First-principles data

1L MoTe2 on a Rh(110) electrode was studied in r2SCAN+rVV10, where its unrelaxed work of separation equals 1.747 J/m², its spacing equals 2.277 Å and its work function of the contact equals 4.541 eV.
Within r2SCAN+rVV10, 1L arsenene on a Mo(111) electrode (remark: the sheet didn't stay whole) is found to have a unrelaxed work of separation of 5.287 J/m², a spacing of 1.324 Å, a work function of the contact of 4.102 eV and a change of vacuum level on adding the sheet of 0.513 eV.
1L TiS3 on an Au(100) electrode was studied in r2SCAN+rVV10, where its unrelaxed work of separation equals 0.699 J/m², its spacing equals 2.71 Å, its work function of the contact equals 5.15 eV and its change of vacuum level on adding the sheet equals -0.166 eV.
Within r2SCAN+rVV10, 1L WSSe (S side down) on a Ti(0001) electrode (remark: the sheet didn't stay whole) is found to have a unrelaxed work of separation of 2.308 J/m², a spacing of 2.014 Å, a work function of the contact of 4.659 eV and a change of vacuum level on adding the sheet of -0.646 eV.
monolayer PtS2 on 1T-TaSe2 was studied in r2SCAN+rVV10, where its unrelaxed work of separation equals 0.334 J/m², its spacing equals 3.04 Å, its work function of the contact equals 4.83 eV and its change of vacuum level on adding the sheet equals 0.248 eV.
1L MoS2 on an AuAl2(111) electrode was studied in r2SCAN+rVV10, where its unrelaxed work of separation equals 0.724 J/m², its spacing equals 2.38 Å and its work function of the contact equals 4.44 eV.
Within r2SCAN+rVV10, monolayer phosphorene on Fe(110) (remark: the sheet didn't stay whole) is found to have a unrelaxed work of separation of 3.86 J/m², a spacing of 1.78 Å, a work function of the contact of 5.06 eV and a change of vacuum level on adding the sheet of -0.564 eV.
Within r2SCAN+rVV10, monolayer HfS2 on Al(110) is found to have a unrelaxed work of separation of 0.737 J/m², a spacing of 2.39 Å, a work function of the contact of 4.12 eV and a change of vacuum level on adding the sheet of 0.919 eV.